DFT results

| formula | space group | system | functional | result |
|---|---|---|---|---|
| Sn$_{5}$AuAs$_{4}$ | #139 | - | Eliashberg theory (on r2SCAN's linear response, with PBEsol's spin-orbit correction) | γ (r2SCAN, with SOC correction if any) 16.58 mJ/(mol K²); superconducting transition temperature from anisotropic Eliashberg theory in r2SCAN, including any correction for spin-orbit coupling 5.6 K; dimensionless e-ph coupling constant 0.83; isotropic Eliashberg T$_{c}$ 5.1 K; r2SCAN Fermi-surface spread of the superconducting gap Δ$_{k}$, including any spin-orbit correction 54 %; clean-limit London penetration depth (r2SCAN, with any spin-orbit correction) 39 nm |
| Al$_{6}$PtCa | #123 | - | Eliashberg theory (on r2SCAN's linear response, with PBEsol's spin-orbit correction) | γ (r2SCAN, with SOC correction if any) 7.96 mJ/(mol K²); superconducting transition temperature from anisotropic Eliashberg theory in r2SCAN, including any correction for spin-orbit coupling 0.0 K; dimensionless e-ph coupling constant 0.34; isotropic Eliashberg T$_{c}$ 0.0 K; λ⟨ω²⟩ (r2SCAN, with any SOC correction) 258 meV²; r2SCAN logarithmically averaged phonon energy ħω_log, with the spin-orbit coupling correction if any 20.0 meV |
| Ca3Au4 | R-3 | - | Eliashberg theory (on r2SCAN's linear response, with PBEsol's spin-orbit correction) | γ (r2SCAN, with SOC correction if any) 7.94 mJ/(mol K²); superconducting transition temperature from anisotropic Eliashberg theory in r2SCAN, including any correction for spin-orbit coupling 0.0 K; dimensionless e-ph coupling constant 0.33; isotropic Eliashberg T$_{c}$ 0.0 K; λ⟨ω²⟩ (r2SCAN, with any SOC correction) 34 meV²; r2SCAN logarithmically averaged phonon energy ħω_log, with the spin-orbit coupling correction if any 6.9 meV |
| Sc3MgRh2 | P4/mmm | - | r2SCAN with the coupling to phonons | γ (r2SCAN, with SOC correction if any) 8.20 mJ/(mol K²) |
| RhLi$_{5}$N$_{4}$ | #83 | spin-orbit: if heavy | r2SCAN with the coupling to phonons | γ (r2SCAN, with SOC correction if any) 8.41 mJ/(mol K²) |
| BeNi$_{3}$Sc$_{2}$ | #166 | spin-orbit: if heavy | r2SCAN with the coupling to phonons | γ (r2SCAN, with SOC correction if any) 10.24 mJ/(mol K²) |
| MoScSi | #62 | - | r2SCAN with the coupling to phonons | γ (r2SCAN, with SOC correction if any) 4.24 mJ/(mol K²) |
| Nb$_{2}$Ti$_{2}$AlN$_{5}$ | #139 | spin-orbit: if heavy | r2SCAN with the coupling to phonons | γ (r2SCAN, with SOC correction if any) 14.79 mJ/(mol K²) |